DFT results

crystal; space group; theory; result
cubic Ag₃Te; #221; DFT (r2SCAN); "average Bader charge of Ag 0.10 e; average Bader charge of Te -0.29 e"
MgZn2-type KNa₂; -; DFT (r2SCAN); average Bader charge of K 0.61 e
NbNiCu; Immm; DFT (r2SCAN); "average Bader charge of Nb 0.98 e; average Bader charge of Ni -0.55 e; average Bader charge of Cu -0.43 e"
C10H10OS; P-1; r2SCAN+rVV10; "average Bader charge of O -1.17 e; average Bader charge of S 0.04 e"
CsMgUBr6; P-31c; r2SCAN+U; "average Bader charge of Cs 0.89 e; average Bader charge of Mg 1.72 e; average Bader charge of U 2.03 e; average Bader charge of Br -0.77 e"
hexagonal ScZrCSe; #186; DFT (r2SCAN); "average Bader charge of Sc 1.68 e; average Bader charge of Zr 1.86 e; average Bader charge of C -2.22 e; average Bader charge of Se -1.32 e"
hexagonal NiGe (nickel germanide); #194; DFT (r2SCAN); "average Bader charge of Ni -0.21 e; average Bader charge of Ge 0.21 e"
Li4Mg2HgGa; P-4m2; DFT (r2SCAN); "average Bader charge of Li 0.85 e; average Bader charge of Mg 1.24 e; average Bader charge of Hg -2.87 e; average Bader charge of Ga -2.98 e"
Y4Mg3Pt2; P2/m; DFT (r2SCAN); "average Bader charge of Y 1.34 e; average Bader charge of Mg -0.04 e; average Bader charge of Pt -2.63 e"
orthorhombic Pd₂Tl; #62; DFT (r2SCAN); "average Bader charge of Pd -0.19 e; average Bader charge of Tl 0.38 e"
monoclinic C₄H₁₂Cl₄S₂Zr; #9; r2SCAN+rVV10; "average Bader charge of Zr 2.37 e; average Bader charge of C -0.14 e; average Bader charge of H 0.08 e; average Bader charge of S -0.08 e; average Bader charge of Cl -0.64 e"
tetragonal Ni₉CuGa₂; #123; DFT (r2SCAN); "average Bader charge of Ni -0.11 e; average Bader charge of Cu 0.04 e; average Bader charge of Ga 0.46 e"